First-principles data

SrNi4B4 (strontium nickel boride) (P4_2/n, No. 86)
functional: r²SCAN
width of hyperbolic range: 0.00 eV
mean interband ε2 from 800 to 2500 nm: 33